At the r2SCAN level, a Ba$_3$Ga$_{10}$GeO$_{20}$(0 1 0) slab (No. 12) (terminated by 2 O over 2 Ga) shows a surface energy γ of 1.77 J/m^2.
According to r2SCAN, a Lu$_2$Fe$_3$CoSi$_4$(0 0 1) slab (No. 129) has a surface energy γ of 1.99 J/m^2.
At the r²SCAN+rVV10 level, a gamma-copper(I) iodide(1 1 0) slab shows a surface energy γ of 0.27 J/m^2.
At the r2SCAN level, a MgPtAl(1 0 1) slab (No. 62) (terminated by MgPt over Mg) shows a surface energy γ of 1.18 J/m^2.